formula & symmetry & functional & remark & magnetic moment [μB/formula unit] \\
\hline
KBaSb & P-62m & r2SCAN & - & 0.00 \\
CoAg & P$\bar{6}$m2 & r2SCAN+rVV10 & another spin order may be lower & 1.85 \\
ScHfIn$_2$ & Cmmm & r2SCAN & - & 0.00 \\
Pb$_2$PuO$_5$ & C2/m & r2SCAN+U & - & 0.00 \\
Cs$_4$LiCl$_5$ & P4/m & r2SCAN+rVV10 & - & 0.00 \\
NaLi3Pa2Se6 & C2/m & r2SCAN & - & 0.00 \\
Ti9In3H2 & R3m & r2SCAN & the magnetic order is undecided & 1.21 \\
MnNi$_3$N & Pm$\bar{3}$m & r2SCAN & - & 5.41 \\
cubic Laves phase TiCo$_2$ & - & LDA & - & 0.00 \\
Ca2RuOs2B5 & C2 & r2SCAN & - & 0.00 \\
Rb$_{16}$PdGe$_7$Cl$_{46}$ & I4/mmm & r2SCAN+rVV10 & - & 0.00 \\
KVPO$_4$·H$_2$O & Pmn2$_1$ & r2SCAN+U & - & 0.00 \\
Y$_2$Fe$_3$Si & P6$_3$/mmc & PBEsol & other calculations of this phase find no net moment & 4.04 \\
Hf$_2$Fe$_{12}$P$_7$ & P$\bar{6}$ & r2SCAN & - & 0.31 \\
Sr$_2$FeGaAsO$_3$ & P4/nmm & PBEsol & - & 0.00 \\
IrPtB & Pnma & r2SCAN+rVV10 & - & 0.00 \\